| Compound | Space group | Method | Remark | Result |
|---|---|---|---|---|
| TiTa2AgZnSn2Ge | Cm | DFT (r2SCAN) | - | volume of the conventional unit cell (160 atoms) 3062 Å³ |
| lithia | Pnma | DFT (r2SCAN) | - | volume of the conventional unit cell (12 atoms) 90.72 Å³ |
| BeC2Hg2Si | P-6m2 | rev-vdW-DF2 | - | volume of the conventional unit cell 95.92 Å³; number of formula units Z 1 |
| Au2CuY | I4/mmm | DFT (r2SCAN) | - | volume of the conventional unit cell 151.9 Å³; number of formula units Z 2 |
| Dy2O3 | Ia-3 | DFT-PBEsol | - | volume of the conventional unit cell 1173 Å³; number of formula units Z 16 |
| As3Ge2PZn2 | Fmm2 | PET-OMat-S (machine-learned potential) | - | volume of the conventional unit cell 727.8 Å³; number of atoms in the cell 32 |
| jamesonite FePb4S14Sb6 | - | PBE+U | it relaxed far from the starting structure | volume of the conventional unit cell 1282 Å³; number of formula units Z 2; volume per atom 25.65 Å³ |
| Co4FeNi2Pd | Pm | EAM (force field) | - | volume of the conventional unit cell 93.60 Å³; number of atoms in the cell 8; volume per atom 11.70 Å³ |
| β-gallium oxide hydroxide | - | r²SCAN+rVV10 | - | volume of the conventional unit cell (8 atoms) 62.40 Å³; volume per atom 7.800 Å³ |
| scandium orthoniobate | Cmc2_1 | MACE-MPA-0 (machine-learned potential) | - | volume of the conventional unit cell 317.5 Å³; number of atoms in the cell 24 |
| Ti4FeCo5 | P4/mmm | DFT (r2SCAN) | - | volume of the conventional unit cell (Z = 1) 129.6 Å³ |
| MnPt2Zr | Pmmm | PET-OMat-S (machine-learned potential) | not the ground state | volume of the conventional unit cell 64.10 Å³; number of formula units Z 1 |
| MgYAu2Zn2 | P-3m1 | DFT (r2SCAN) | - | volume of the conventional unit cell (Z = 1) 113.5 Å³ |
| Ag2Cu2In2TiZr | P-4m2 | DFT (r2SCAN) | - | volume of the conventional unit cell 137.6 Å³; number of formula units Z 1 |
| L12 yttrium trialuminide | - | PET-MAD-S 1.6 (machine-learned potential) | - | volume of the conventional unit cell 76.78 Å³; number of atoms in the cell 4; volume per atom 19.20 Å³ |
| Cd2SSe | R3m | DFT-PBE | - | volume of the conventional unit cell (hexagonal axes, 12 atoms) 334.9 Å³; volume per atom 27.91 Å³ |
| Bi3S4 | R-3m | r²SCAN+D4 | - | volume of the conventional unit cell (hexagonal axes) 554.0 Å³; number of formula units Z 3; volume per atom 26.38 Å³ |
| Cd4FeOSe3Te | P1 | SevenNet-l3i5 (machine-learned potential) | - | volume of the conventional unit cell (10 atoms) 263.6 Å³ |
| GeSc2Te | P6_3/mmc | DFT (r2SCAN) | - | volume of the conventional unit cell 187.3 Å³; number of atoms in the cell 8; volume per atom 23.41 Å³ |
| strontium titanium oxide | C2/c | DFT (r2SCAN) | - | volume of the conventional unit cell (Z = 8) 631.6 Å³ |
| GeSn | Pmma | DFT (r2SCAN) | - | volume of the conventional unit cell 115.4 Å³; number of formula units Z 2; volume per atom 28.84 Å³ |
| CaCs2Mn2Te4 | C2/m | PET-OMat-S (machine-learned potential) | - | volume of the conventional unit cell (Z = 2) 684.1 Å³ |
| Cl6Cs2LiTi | P-3m1 | DFT (r2SCAN) | - | volume of the conventional unit cell (Z = 1) 278.5 Å³ |
| CsPt3RbS4 | Cmcm | MACE-MPA-0+D3(BJ) (machine-learned potential) | - | volume of the conventional unit cell 871.1 Å³; number of atoms in the cell 36; volume per atom 24.20 Å³ |